First-principles data

Formula, Space group, Case, Method, Remark, Result
Mn2Fe3W(PO4)6, No. 146, -, r2SCAN+U, -, C15 -2.4 GPa
V4Cr, No. 166, -, r2SCAN, -, imaginary part of the interband dielectric function at 0.5 eV 99; imaginary part of the interband dielectric function at 0.75 eV 49; imaginary part of the interband dielectric function at 1 eV 36; imaginary part of the interband dielectric function at 1.25 eV 29; imaginary part of the interband dielectric function at 1.5 eV 24; imaginary part of the interband dielectric function at 2 eV 23
Rh3In2Se2, No. 166, -, r2SCAN, -, perceptual lightness L* 73; a* -2; yellowness (b*) 5; chroma in the CIE L*a*b* colour space 5
Cu3AsS4, No. 31, "sulfur self-interstitial, in the growth that favours it most", r2SCAN with HSE06 band edges, further charges may be stable, defect formation energy at mid-gap 2.11 eV
Ca5As4, No. 64, -, r2SCAN with spin–orbit coupling, -, band gap E_g including spin-orbit coupling (r2SCAN) 0.47 eV
La2ZnGa10, No. 139, -, r2SCAN, -, V/N 19.8 A^3/atom
MnPdSeS3, No. 8, -0.8% uniaxial strain along [010], M06-SX, -, magnetic moment per atom 0.50 μB/atom
OsAs4, No. 12, -, HSE06, -, calculated bandgap 0.57 eV
Sb4As2Te3, No. 164, -, r2SCAN+D4, -, G 25 GPa; elastic modulus (E) 61 GPa
Zr12Al3Sb, No. 47, -, r2SCAN, -, total spin magnetic moment with spin-orbit coupling 2.56 μB per formula unit
L12-ordered CoPt3, -, "platinum vacancy (V_Pt) diffusion, path: the easiest", r2SCAN on a learned potential's paths, -, activation barrier for hopping 1.41 eV
Fe7Pd9, No. 139, +1% biaxial strain in the (110) plane, TM, not the ground state, DOS near E_F (about ±0.4 eV) 0.956 states/eV per atom; spin polarisation near the Fermi level -5.87 %; largest atomic spin magnetic moment 2.972 μ_B